First-principles data

compound & symmetry & theory & heat capacity at constant volume (50 K) [J/(mol K)] & heat capacity at constant volume (100 K) [J/(mol K)] & heat capacity at constant volume (200 K) [J/(mol K)] & heat capacity at constant volume (298 K) [J/(mol K)] & heat capacity at constant volume (600 K) [J/(mol K)] & heat capacity at constant volume (1000 K) [J/(mol K)] \\
\hline
famatinite Cu$_{3}$SbS$_{4}$ & - & r2SCAN meta-GGA & 60.0 & 116.0 & 168.0 & 184.0 & 195.2 & 198.4 \\
orthorhombic MgSeO$_{4}$ & Cmcm, No. 63 & r2SCAN meta-GGA & 13.2 & 41.4 & 82.8 & 105.6 & 133.8 & 143.4 \\
tetragonal CsZn₄As₃ & P4/mmm & r2SCAN meta-GGA & 92.8 & 152.8 & 184.8 & 192.8 & 197.6 & 199.2 \\
V2P4S13 & P-1 & r2SCAN+rVV10 & 89 & 203 & 336 & 397 & 450 & 466 \\
orthorhombic NaTiF$_{4}$ & Pbcn, No. 60 & r2SCAN+U & 24.6 & 64.2 & 108.0 & 126.6 & 142.8 & 147.0 \\
orthorhombic AgBiSCl$_{2}$ & Cmcm, No. 63 & r2SCAN meta-GGA & 55.5 & 90.0 & 112.5 & 119.0 & 123.0 & 124.0 \\
orthorhombic La$_{3}$SbN$_{2}$ & Pmmn, No. 59 & r2SCAN meta-GGA & 52.8 & 90.0 & 123.6 & 135.6 & 145.8 & 148.2 \\
InGeTe3 & R-3 & r2SCAN+rVV10 & 63.0 & 97.5 & 116.0 & 120.5 & 123.5 & 124.5 \\
triclinic ZnMn$_{2}$GaO$_{6}$ & P1, No. 1 & r2SCAN+U & 18 & 64 & 144 & 188 & 231 & 242 \\
YInSe2 & R-3m & r2SCAN+rVV10 & 49.6 & 79.6 & 93.6 & 96.8 & 99.2 & 99.6 \\
perovskite SmTiO$_{3}$ & - & r2SCAN+U & 14.5 & 39.5 & 80.0 & 99.5 & 117.5 & 122.0 \\
hexagonal CsMnBr$_{3}$ & P6$_{3}$/mmc, No. 194 & r2SCAN+U+rVV10 & 71.5 & 104.0 & 118.5 & 122.0 & 124.0 & 124.5 \\
rhombohedral La$_{2}$MgGeO$_{6}$ & R$\bar{3}$, No. 148 & r2SCAN meta-GGA & 32 & 81 & 156 & 194 & 233 & 243 \\
Al10Ge2O19 & Cmc21 & r2SCAN meta-GGA & 34 & 143 & 356 & 499 & 679 & 735 \\
monoclinic BaVAs$_{2}$O$_{8}$ & P2$_{1}$/c, No. 14 & r2SCAN+U & 49 & 104 & 176 & 218 & 270 & 288 \\
orthorhombic KVO$_{2}$(SO$_{4}$) & P2$_{1}$2$_{1}$2$_{1}$, No. 19 & r2SCAN meta-GGA & 37.8 & 76.5 & 124.2 & 153.9 & 196.2 & 212.4 \\